First-principles data

[harmonic phonons in HSE06 (as a correction to r2SCAN's)] monoclinic Ti3SnO8 (titanium tin oxide) (No. 3): vibrational entropy at 298 K (HSE06) = 190 J/(mol K), harmonic vibrational specific heat Cv at T = 298 K calculated with HSE06 = 218 J/(mol K), upper-to-lower edge frequency ratio of the lowest phonon band gap (HSE06, 1 if no gap) = 1, highest zone-centre mode wavenumber from HSE06 neglecting LO/TO splitting = 821 cm-1, wavenumber of the largest imaginary mode at the HSE06 level (written as negative, 0 if absent) = 0 cm-1, lowest HSE06 optical phonon frequency at Γ (negative if imaginary) = 130 cm-1
[r2SCAN meta-GGA] cubic V-Co-Pt compound V6CoPt (No. 200): hull distance = 20 meV atom⁻¹, cohesive energy = 5.12 eV atom⁻¹, density of states at the Fermi level = 0.87 per eV per atom, unrenormalized Sommerfeld coefficient γ0 = 16.48 mJ/(mol K²), calculated density = 8.89 g cm⁻³, formation energy E_f calculated with spin–orbit coupling (SOC) = -0.319 eV atom⁻¹
[PBEsol+DMFT] hexagonal V4N2PAs (No. 187), (11-20) face, 4.5 Å slab: electronic specific heat coefficient Cel/T = 29.904 mJ/(mol K²)
[r2SCAN+rVV10] non-crystalline silicon boron oxynitride (B/(Si+B) = 0.05, N/(N+O) = 0.2) (remark: a learned potential made the glass; the cells have voids): S_vib at room temperature = 1.56 k_B per atom, zero point energy EZP = 107 meV atom⁻¹
[r2SCAN meta-GGA] hexagonal Dy-Cu-Cd compound DyCuCd (No. 189): density of states at the Fermi level = 0.59 per eV per atom, unrenormalized Sommerfeld coefficient γ0 = 4.20 mJ/(mol K²), calculated density = 9.16 g cm⁻³
[r2SCAN meta-GGA] triclinic Sr5Pa5O18 (strontium protactinium oxide) (No. 2): hull distance = 9 meV atom⁻¹, cohesive energy = 6.93 eV atom⁻¹, density of states at the Fermi level = 0.30 per eV per atom, unrenormalized Sommerfeld coefficient γ0 = 19.9 mJ/(mol K²), calculated density = 7.09 g cm⁻³, formation energy E_f calculated with spin–orbit coupling (SOC) = -3.667 eV atom⁻¹
[PBEsol+DMFT] orthorhombic TaNbN2 (tantalum niobium nitride) (No. 51): electronic specific heat coefficient Cel/T = 1.996 mJ/(mol K²)
[PBEsol+DMFT] tetragonal Zn-Pd-In compound ZnPd2In (No. 123): electronic specific heat coefficient Cel/T = 3.504 mJ/(mol K²)
[PBEsol+DMFT] tetragonal Mo-Co-Pt compound MoCo3Pt4 (No. 139): electronic specific heat coefficient Cel/T = 147.84 mJ/(mol K²)
[r2SCAN meta-GGA] hexagonal Ni-Cu-Zn compound Ni2Cu3Zn3 (No. 189): hull distance = 100 meV atom⁻¹, cohesive energy = 3.24 eV atom⁻¹, density of states at the Fermi level = 0.33 per eV per atom, unrenormalized Sommerfeld coefficient γ0 = 6.16 mJ/(mol K²), calculated density = 8.63 g cm⁻³
[r2SCAN meta-GGA] Co3Se4 (C2/m): hull distance = 36 meV atom⁻¹, cohesive energy = 3.77 eV atom⁻¹, density of states at the Fermi level = 0.10 per eV per atom, unrenormalized Sommerfeld coefficient γ0 = 1.75 mJ/(mol K²), calculated density = 6.93 g cm⁻³ [lab value: Co3Se4 (bornhardtite, Fd-3m): density = 6.17 g/cm³]
[r2SCAN, harmonic] tetragonal Ta-Mo compound TaMo2 (No. 139): ω_upper/ω_lower of the lowest phonon gap (r2SCAN, 1 if none) = 1, zero-point energy (r2SCAN) = 35.1 meV atom⁻¹, S_vib(298 K, r2SCAN) = 88.2 J/(mol K)